First-principles data

Ti2Sn (Pnma) was studied in PET-OMat-S (machine-learned potential), where its unit cell volume equals 222.5 Å³, its number of formula units Z equals 4 and its volume per atom equals 18.54 Å³.

TaMoTe4 (P-6m2) was studied in DFT (LDA), where its unit cell volume equals 149.4 Å³ and its number of atoms in the cell equals 6.

HfWAu8 (Cmmm) was studied in HSE03, where its unit cell volume (20 atoms) equals 352.3 Å³ and its volume per atom equals 17.62 Å³.

AuSn2 (I4/mmm) was studied in DFT (PBEsol), where its unit cell volume equals 137.7 Å³ and its number of atoms in the cell equals 6.

Within DFT (PBE), K3B6O10Br (R3m) is found to have a unit cell volume (hexagonal axes) of 816.6 Å³ and a number of atoms in the cell of 60.

Within PBE+D3(BJ), ZnAl2SiO6 (P-3m1) is found to have a unit cell volume of 103.0 Å³, a number of formula units Z of 1 and a volume per atom of 10.30 Å³.

Within DFT (r2SCAN), MgTiAuZn (F-43m) is found to have a unit cell volume (Z = 4) of 263.7 Å³.

In2Ga4P3Sb3 (P3m1) was studied in DFT (r2SCAN), where its unit cell volume equals 315.6 Å³ and its number of formula units Z equals 1.